Calculations on Xe (100) [Fm-3m] on B4C (010) [Cm] with r²SCAN+rVV10 yield a work of separation of 0.153 J m⁻², a minimum atom–atom distance between film and substrate of 3.50 Å and an interface dipole of -0.240 eV. With DFT-r2SCAN, we obtain for the W_Hf–V_Zr pair in HZO (HfZrO4) in No. 7 (an ordered alloy) (remark: a level of W_Hf–v_Zr may be missing) a transition level ε(2−/0) measured from the VBM of 0.79 eV, a transition level ε(3−/2−) measured from the VBM of 3.05 eV and a transition level ε(4−/3−) measured from the VBM of 3.69 eV. Calculations on Mg on La's site in La2Ti2SiO9 in C2/m (site 4i at 0.11 0 0.69, in the growth that favours it most) with r²SCAN with HSE06 band edges (remark: further charges may be stable) yield a defect formation energy ΔH_D,q (q = +1, E_F = E_V) of 3.03 eV, a defect formation energy ΔH_D,q (q = 0, E_F = E_V) of 2.80 eV and a defect formation energy ΔH_D,q (q = -1, E_F = E_V) of 3.98 eV. Calculations on Ni4Ta in No. 87 with EAM (force field) yield a lowest optical phonon frequency at Γ (imaginary shown as negative) of 164.5 cm^-1. With GW (G0W0@r²SCAN), we obtain for hexagonal cadmium selenide a calculated band-gap energy of 1.82 eV. As measured, it has a band gap of 1.7 eV (300 K). Calculations on BiHo2Rb3S6 in No. 12 with r²SCAN+rVV10 yield a distance between the nearest holmium and sulfur atoms of 2.75 Å, a distance between the nearest bismuth and sulfur atoms of 2.83 Å and a distance between the nearest rubidium and sulfur atoms of 3.25 Å. With DFT-r2SCAN, we obtain for AlRhNb in No. 194 an aluminum electric field gradient (V_zz) of 0.69 ×10²¹ V/m², a η_Q(Al) of 0.00, a magnitude of the Al quadrupole coupling constant of 2.44 MHz and a max. NQR freq. (Al) of 0.732 MHz. Calculations on ThCe3Cs3Te8 in No. 166 with r²SCAN+rVV10 yield a m_e* in the ab plane of 40 m₀.